DFT results

[r²SCAN] WIr2Co (space group #38): enthalpy of formation = -0.2 eV atom⁻¹
[r²SCAN] ErRe2 (space group #194): enthalpy of formation = -0.3 eV atom⁻¹
[rMS-RPBEl] PtNi2In (space group #119): enthalpy of formation = -0.2 eV atom⁻¹
[r²SCAN] ZrTa3Co2 (space group #42): enthalpy of formation = -0.1 eV atom⁻¹
[r²SCAN] Hf2MoRu (space group #123): enthalpy of formation = -0.4 eV atom⁻¹
[r²SCAN+rVV10] Y4GaTe3 (space group #65): enthalpy of formation = -1.4 eV atom⁻¹
[LDA] MgCd2Hg2Te5 (space group #160): enthalpy of formation = -0.4 eV atom⁻¹
[r²SCAN] Na4Se3S (space group P3m1): enthalpy of formation = -1.0 eV atom⁻¹
[r²SCAN] CeRu2SiC (space group #63): enthalpy of formation = -0.6 eV atom⁻¹
[GGA-PBEsol] Cd4HgS2TeSe2 (space group #8): enthalpy of formation = -0.5 eV atom⁻¹
[r²SCAN+U] Li4BiCoO6 (space group #5): enthalpy of formation = -1.7 eV atom⁻¹
[PET-OMAD-S (machine-learned potential)] Sc8Au6ZnIn (space group C2/m): enthalpy of formation = -0.7 eV atom⁻¹
[r²SCAN] Pd3AuP8 (space group #148): enthalpy of formation = -0.3 eV atom⁻¹
[r²SCAN] Eu2H2BrCl (space group P4mm): enthalpy of formation = -1.7 eV atom⁻¹
[r²SCAN+rVV10] C10H5Cl4NS2 (space group #4): enthalpy of formation = 0.0 eV atom⁻¹
[rev-vdW-DF2] MgTi4SnC2 (space group P-6m2) (remark: doubtful: it includes the strain energy of another functional's geometry): enthalpy of formation = -0.7 eV atom⁻¹